Calculated properties

PBEsol run on Sc-Ru-Pt compound Sc₃Ru₂Pt (No. 65) finished: unit cell volume = 194.6 Å³, number of formula units Z = 2, volume per atom = 16.22 Å³
PBEsol run on Y-Ga compound YGa (No. 63) finished: unit cell volume (Z = 4) = 185.3 Å³, volume per atom = 23.16 Å³
revTPSS run on antifluorite Na₂Se finished: unit cell volume = 320.0 Å³, number of atoms in the cell = 12
MACE-MPA-0 (machine-learned potential) run on tantalum cobalt germanide (TaCoGe) (No. 215) finished: unit cell volume = 193.4 Å³, number of atoms in the cell = 12
rev-vdW-DF2 run on ikunolite (Bi₄S₃) finished: unit cell volume (hexagonal axes) = 595.0 Å³, number of atoms in the cell = 21
r2SCAN run on Ti-Sn compound Ti₃Sn (No. 63) finished: unit cell volume = 289.0 Å³, number of atoms in the cell = 16
r2SCANh run on Al₄N₂PAs (No. 82) finished: unit cell volume (Z = 2) = 239.3 Å³, volume per atom = 14.95 Å³
r2SCAN+rVV10 run on NbO2(ClO2) (P21) finished: unit cell volume (12 atoms) = 173.0 Å³
r2SCAN run on titanium tantalum vanadium boride (TiTa₂V₂B₆) (No. 65) finished: unit cell volume = 213.6 Å³, number of formula units Z = 2
r2SCAN+SOC run on Cd2Si2PAs3 (C2) finished: unit cell volume (16 atoms) = 371.4 Å³
PBEsol run on Ge₂ScSb₃Se₈ (No. 21) finished: unit cell volume = 692.7 Å³, number of atoms in the cell = 28, volume per atom = 24.74 Å³
PET-OMAD-S (machine-learned potential) run on hcp Mn finished: unit cell volume = 20.62 Å³, number of atoms in the cell = 2
PBE run on praseodymium cobalt boride (Pr₂Co₁₃B₄) (No. 187) finished: unit cell volume = 219.3 Å³, number of formula units Z = 1
r2SCAN+rVV10 run on Li-Mg-Cd-Bi compound Li₂MgCdBi₂ (No. 115) finished: unit cell volume = 156.1 Å³, number of formula units Z = 1
r2SCAN run on hafnium tungsten carbide (Hf₂WC₃) (No. 164) finished: unit cell volume = 69.90 Å³, number of formula units Z = 1, volume per atom = 11.65 Å³
MACE-MPA-0 (machine-learned potential) run on cadmium mercury zinc sulfide (CdHg₂Zn₂S₅) (No. 44) finished: unit cell volume = 478.7 Å³, number of atoms in the cell = 20
r2SCAN+rVV10 run on Bi₃SbSe₆ (No. 11) finished: unit cell volume (20 atoms) = 584.8 Å³
r2SCAN run on Bi₄Si₃O₁₂ (No. 220) finished: unit cell volume = 1096 Å³, number of formula units Z = 4
r2SCAN run on HfZrSiGeO₈ (No. 82) finished: unit cell volume = 242.4 Å³, number of formula units Z = 2, volume per atom = 10.10 Å³
r2SCAN+rVV10 run on KGdGeSe₄ (No. 4) finished: unit cell volume (Z = 2) = 395.8 Å³, volume per atom = 28.27 Å³
PET-OMat-S (machine-learned potential) run on MnCo4MgAl2 (Pmmm) finished: unit cell volume = 95.64 Å³, number of atoms in the cell = 8
r2SCAN run on Hf2GeN4 (P-3m1) finished: unit cell volume (Z = 1) = 95.88 Å³
r2SCAN run on titanium aluminum silicide (TiAlSi) (No. 63) finished: unit cell volume (12 atoms) = 178.4 Å³
r2SCAN run on magnesium sulfide (MgS₂) (No. 62) finished: unit cell volume (12 atoms) = 237.8 Å³
SCAN+rVV10 run on zinc arsenide (ZnAs₂) (No. 33) finished: unit cell volume = 274.8 Å³, number of formula units Z = 4
r2SCAN run on cesium rubidium bromide (CsRbBr₄) (No. 12) finished: unit cell volume (24 atoms) = 1062 Å³
r2SCAN run on SiAs (No. 194) finished: unit cell volume (8 atoms) = 191.6 Å³
r2SCAN run on SiSeS (No. 33) finished: unit cell volume = 291.5 Å³, number of formula units Z = 4
r2SCANh run on Na₂RuONCl₅ (No. 31) finished: unit cell volume = 449.0 Å³, number of formula units Z = 2
PBE run on scandium aluminum nitride (Sc₄AlN₅) (No. 12) finished: unit cell volume = 218.6 Å³, number of formula units Z = 2
r2SCAN run on Tl₄AsBi₃ (No. 215) finished: unit cell volume = 307.3 Å³, number of atoms in the cell = 8
PBEsol run on NaZn4As3 (R-3m) finished: unit cell volume (hexagonal axes, 24 atoms) = 478.4 Å³